DFT results

Cs2HgSe8Sn3 in P212121, #19 was studied in revPBE+D3, where its calculated band gap E_g equals 0.98 eV. Measurements on Cs2HgSe8Sn3 (P212121) find a band gap of 1.96 eV (orthorhombic).
Sc3CuSnSe7 in P63 was studied in r²SCAN, where its calculated band gap E_g equals 1.11 eV.
BC3Ca4Ru4 in I4mm, #107 was studied in r²SCAN, where its calculated band gap E_g equals 0.00 eV.
LiNO3 in R-3c, #167 was studied in evGW0, where its calculated band gap E_g equals 7.93 eV.
a (110)-oriented FeGaHfIr surface in F-43m, #216 (6.5 Å thick film) was studied in HSE03, where its calculated band gap E_g equals 0.00 eV.
La2IrIn8 in P4/mmm (+2% uniaxial strain along [110], other dimensions held) was studied in r²SCAN, where its calculated band gap E_g equals 0.00 eV.
Within LDA, V2S5 in P21/m is found to have a calculated band gap E_g of 0.00 eV.
Within GW (G0W0@PBEsol), F6LiRbSn in P312, #149 is found to have a calculated band gap E_g of 9.92 eV.
AgCa4Cu3F4Te4 in I-42m, #121 was studied in PBEsol, where its calculated band gap E_g equals 1.59 eV.
AgAuV in Cm, #8 (1:1 superlattice) was studied in LAK, where its calculated band gap E_g equals 0.00 eV.
Within HSE06, La2Rh3Ge in R-3m (-4.5% biaxial strain in the (0001) plane) is found to have a calculated band gap E_g of 0.00 eV.
Within HSE06, Fr2KLaCl6 in Fm-3m is found to have a calculated band gap E_g of 6.22 eV.
Ca3AlGa2Si2NbO14 in C2 (-0.5% uniaxial strain along [100]) was studied in HSE06, where its calculated band gap E_g equals 5.42 eV.
Within r²SCAN, Cu2Se3SiTeZn in Cm, #8 is found to have a calculated band gap E_g of 0.67 eV.
Within HLE17, AlPSi in P3m1, #156 (-4.5% [0001] uniaxial strain, lateral dimensions fixed) is found to have a calculated band gap E_g of 1.81 eV.
Within BEEF-vdW, MnRu5 in Amm2, #38 (using the MnFe5 cell parameters) is found to have a calculated band gap E_g of 0.00 eV.